Calculated properties

* Li2AgThCl8 (P-1): r²SCAN+rVV10 E_form -1.9 eV/atom
* Ba15SrCa4 (P4/mmm): r²SCAN E_hull 21 meV atom⁻¹, E_coh 2.02 eV/atom, density ρ 3.16 g/cm³
* Sr2CaSbBr2Cl (P4/mmm): HISS calculated energy gap 2.5 eV
* MnIr3 (Pm-3m): r²SCAN maximum on-site magnetic moment 3.41 μB, spontaneous magnetization 0.00 T, absolute spin polarisation at the Fermi level 0.00 %, lowest energy among non-FM spin configurations, referenced to FM -40 meV per magnetic atom
* YAgOTe (P4/nmm): r²SCAN electron effective mass m* 0.60 m_0
* Ca3Pt2Au (Cmmm): r²SCAN avg. Bader charge (Ca) 1.38 e, avg. Bader charge (Pt) -1.49 e, avg. Bader charge (Au) -1.16 e
* W4Ru5Ag (C2/m): GGA-PBEsol Θ_D (elastic) 413.4 K
* HfTaCAs (P6_3mc): r²SCAN incompressibility 208 GPa
* LiAl(NH2)4 (P21/c), O on N's site, site 4e at 0.31 0.24 0.02, in equilibrium with the phases into which the crystal would decompose: r²SCAN+rVV10 with HSE06 band edges (remark: further charges may be stable) E_f(q = +1, E_F = E_VBM) -1.65 eV, E_f(q = -1, E_F = E_VBM) 5.85 eV
* Mg6Ir5Zn (Cmmm): r²SCAN R(450 nm) 59 %, R(550 nm) 64 %, R(633 nm) 67 %, R(650 nm) 67 %
* VAg (P4/nmm), under an applied pressure of 16 GPa: GGA-PBEsol N(E) within ~0.2 eV of E_F 0.962 states/eV per atom, average v_F 3.162 10⁵ m/s
* TiFe6Al (P4/mmm): r²SCAN volume-specific absorption cross-section σ_abs/V of a small sphere in H₂O (400–700 nm) 13 μm²/μm³, volume-specific absorption cross-section σ_abs/V of a small sphere in H₂O (700–1350 nm) 3.9 μm²/μm³
* low albite (NaAlSi3O8): HSE06 calculated energy gap 6.9 eV
* L12 Au3Ni: SCAN calculated energy gap 0.0 eV
* Sr3CaS2O2 (P4/mmm): HSE06 calculated energy gap 3.4 eV
* La3Pd4 (R-3): r²SCAN mean atomic volume 23 Å³/atom
* La2Ti2SiO9 (010) surface (C2/m), terminated by Ti (out of TiO4), with 4 O (out of TiO4) and O beneath, from the bulk band edges: r²SCAN E_vac − E_CBM 3.9 eV
* o-TbMnO3, calculated at 300 K: r²SCAN+U third-order force as a percentage of the second-order force for classical thermal displacements 15, % of heat-carrying phonon scattering from 4ph processes 6, wave-like tunneling share of κ_L in percent 7
* BaGeO2(OH)2 (Cc): r²SCAN hole effective mass at 4° from [101] 4.6 m_0, hole effective mass at 2° from [10−1] 14 m_0, m_h* along b 47 m_0
* vacancy-ordered double perovskite Cs2TeI6, r2SCAN+rVV10 optimized structure: HISS calculated smallest direct band-gap energy E_g,dir 2.26 eV
* SrSnSeS (Pmm2): r²SCAN + SOC (remark: The undoped crystal's own electrons and holes change the coefficient by 10 μV/K or more up to 10¹⁸ per cm³ at 600 K and up to 10¹⁹ at 900 K, and the second set's often at heavier doping and lower temperature too. Those values hang on the gap, and on giving electrons and holes the same relaxation time. r2SCAN usually makes a gap too narrow. HSE06 gives these bands a gap of 0.47 eV) intrinsic Seebeck coefficient along the c axis at 300 K -141 uV/K, intrinsic Seebeck coefficient along the c axis at 600 K -109 uV/K, intrinsic Seebeck coefficient along the c axis at 900 K -107 uV/K
* Pd2CuZn3 (P-3m1): r²SCAN Re(ε) at 633 nm -12, imaginary dielectric function ε_2(633 nm) 3.4
* NaPr(SeO4)2 (P-1), Na-site Mg (MgNa): r²SCAN with HSE06 band edges ZPL (h⁺ capture at q = -1) 3.32 eV, lattice reorganization energy λ (h⁺ capture, initial q = -1) 1.46 eV, mean phonon energy ħω for hole capture at q = -1 43 meV, classical barrier height E_b for nonradiative h⁺ capture at q = -1 0.59 eV, vertical emission energy for radiative hole capture by the -1 state 1.86 eV, free-to-bound emission linewidth at 300 K (hole capture in charge state -1) 0.72 eV
* Pd5Al2Ge (Pbam): r²SCAN Ge quadrupolar coupling constant C_Q (absolute value) 30.7 MHz, highest NQR transition frequency for Ge 5.02 MHz
* TiSiO4 (110) surface (F-43m), O-terminated, with TiSiO2 beneath, from the bulk band edges: r²SCAN E_vac − E_CBM 4.7 eV
* Zr2Nb (I4/mmm), on the lattice of Ta2Nb: r²SCAN N(E) within ~0.2 eV of E_F 1.442 states/eV per atom, average v_F 4.119 10⁵ m/s, unscreened plasma energy averaged over polarisation directions 6.964 eV, ab-plane unscreened plasma frequency 7.443 eV, ω_p ∥ c 5.891 eV, (ρλ)_avg over directions 5.203 10⁻¹⁶ Ω m²
* Cs2SeI4 (I4/mmm): r²SCAN+D4 lowest ω_opt(Γ) (< 0 if imaginary) 13.27 cm⁻¹, relative permittivity ε_r (electronic contribution, averaged over directions) 3.691, directionally averaged long-wavelength refractive index 1.921
* V3S (110) deposited on BeO2H2 (001): r²SCAN+rVV10 (remark: this method failed a lab check: work of separation) work of separation 0.74 J m⁻²
* BaPbTe2 (P4/mmm): vdW-DF-C09 lowest ω_opt(Γ) (< 0 if imaginary) -41.43 cm⁻¹
* NiCuAl3 (P3m1): r²SCAN incompressibility 132 GPa
* Fe2(O2)F5 (Imma): r²SCAN+U shifted to the HSE06 gap photon energy hν at the 10 per micron onset of direct absorption 0.86 eV, ideal solar cell efficiency η (thickness L = 0.5 μm, direct absorption) 25.4 %
* FeP3O11 (C2/c), at 600 K: r²SCAN+U v_median of heat carriers along the axis of largest κ 2.4 km s⁻¹, median lifetime of phonons carrying heat along the best-conducting direction 3.4 ps